Sc2Pt5Zn (space group Pbam), (100) surface, 11.1 Å film / PBEsol / WF 4.06 eV
Li₂CuCdCl₆ (space group C2/c) / r²SCAN+U / hull distance 49 meV per atom / density 3.02 g/cm³
CaLaIrCu (space group Amm2) / r2SCAN / 450 nm reflectance 42 % / 550 nm reflectance 53 % / 633 nm reflectance 53 % / 650 nm reflectance 52 %
LaSbO₄ (space group P2₁/c), O self-interstitial / r²SCAN with HSE06 band edges / ZPL (h⁺ capture at q = -2) 2.52 eV
Fm-3m Al(110)/Cmce BaB₂Se₆(001) / r²SCAN+rVV10 / shortest interatomic distance across the interface 2.42 Å / interface dipole -0.42 eV
NiMn2Se4 (space group C2/m) / r2SCAN / C44 26.9 GPa / C55 32.1 GPa / C66 29.6 GPa / C15 -6.5 GPa / C25 0.7 GPa / C35 -0.9 GPa
Fm-3m ZrO2(111) on Pmn21 Cu2MgSiSe4(110) / r²SCAN+rVV10 with HSE06 band edges / valence band lineup (film measured from the substrate) -2.68 eV / conduction band lineup (film measured from the substrate) 0.19 eV
Rb₄InSbBr₁₂ (space group P4/mmm) / r²SCAN+rVV10 / electron band mass 0.48 m_e
Pnma PdSi(111)/P-3m1 La₂O₃(0001) / r²SCAN+rVV10 / shortest interatomic distance across the interface 1.65 Å / interface dipole 2.01 eV
CaY2Pt2Au (space group I4mm) / LDA / ΔHf -1.05 eV per atom
NaAuBr₄ (space group P2₁/c) / r²SCAN+rVV10 / nearest-neighbour Au–Br distance 2.45 Å / nearest-neighbour Na–Br distance 2.93 Å
La₅Bi₄Se (space group Immm), (010) surface / r2SCAN (remark: on (010), nearest to La) / adsorption energy ΔE_ads of NH₃ dissociated into neighboring fragments, calculated with r2SCAN -0.97 eV
Nb₂Si₂O₈(SO₄) (space group Cc) / r2SCAN (remark: signs depend on the cell's orientation) / SHG tensor component d13 0.68 pm/V / SHG tensor component d33 -0.23 pm/V / SHG tensor component d12 -0.09 pm/V / SHG tensor component d32 -0.09 pm/V / SHG tensor component d31 -0.07 pm/V / SHG tensor component d11 0.06 pm/V
Sc₃GaO₄ (space group P-1) / r2SCAN / volume per atom 12.8 Å^3/atom
ZrRuGa (space group P-62m) / r2SCAN / Ru quadrupolar coupling constant CQ (absolute value) 89.5 MHz / highest nuclear quadrupole resonance frequency of ruthenium 26.9 MHz
LaNi4Cu (space group P-6m2) / r2SCAN / total magnetic moment per atom 0.17 Bohr magnetons per atom